NiCo2Rh in Pmm2; PET-OMat-S (machine-learned potential); cell volume (Z = 1): 47.21 Å³
t-HfO2; HSE06; volume of the conventional unit cell: 66.30 Å³; number of atoms in the cell: 6
CoMo in P4/mmm; HSE12s; unit cell volume: 24.72 Å³; number of formula units Z: 1
12L-perovskite Ir3CeBa4O12; r²SCAN; unit cell volume: 592.0 Å³; number of atoms in the cell: 40
Hg2Li2Te3 in Imm2; r²SCAN+rVV10; volume of the conventional unit cell (Z = 2): 437.8 Å³
ThCaF6 in P-6; PBE0; unit cell volume: 120.6 Å³; number of formula units Z: 1
PtZn in Pm-3m; MACE-MPA-0 (machine-learned potential); unit cell volume: 29.11 Å³; number of atoms in the cell: 2
AgCaSb in Pnma; PBEsol; conventional cell volume (Z = 4): 287.5 Å³
Si4Te5Se3 in I-4c2; r²SCAN; unit-cell volume: 3188 Å³; number of formula units Z: 8; volume per atom: 33.21 Å³
Ni3MoAs3 in P1; r²SCAN+rVV10; conventional cell volume: 778.4 Å³; number of formula units Z: 8
AlScTh in I4/mmm; r²SCAN; volume of the unit cell (12 atoms): 312.4 Å³
HfCrCuSe4 in P2/m; PET-OMat-S (machine-learned potential); unit cell volume: 291.9 Å³; number of formula units Z: 2
SnSrTeO6 in P312; PBEsol; conventional cell volume (9 atoms): 131.2 Å³
Ga9InY2N12 in P1; PET-OMat-S (machine-learned potential); cell volume V (24 atoms): 314.9 Å³
Ni4GeSi3 in P4mm; GFN1-xTB (tight binding); volume of the conventional unit cell (8 atoms): 106.9 Å³
KSrTaO4 in I4mm; r²SCAN; volume of the unit cell: 205.7 Å³; number of atoms in the cell: 14
Ga5P3Se3 in Pc; r²SCAN+rVV10; unit cell volume (22 atoms): 485.3 Å³; volume per atom: 22.06 Å³
Sb2STe2 in R-3m; vdW-DF2; volume of the unit cell (hexagonal axes): 527.5 Å³; number of atoms in the cell: 15; volume per atom: 35.17 Å³
La2ThGe2 in P4/mbm; r²SCAN; cell volume (Z = 2): 286.8 Å³
Ge3Sc2Se3Te3 in C2/m; MACE-MPA-0 (machine-learned potential); volume of the unit cell (22 atoms): 575.2 Å³
CdPbSSe in R3m; PET-MAD-S 1.6 (machine-learned potential); conventional cell volume (hexagonal axes): 295.5 Å³; number of formula units Z: 3
LiNi2O5P in I41md; r²SCAN+U; unit cell volume (36 atoms): 366.5 Å³
Sb4Se3SI4 in Pm; PBE+D3(BJ); cell volume (12 atoms): 362.9 Å³
Yb4SrO5 in R-3m; r²SCAN; unit cell volume (hexagonal axes, Z = 3): 426.3 Å³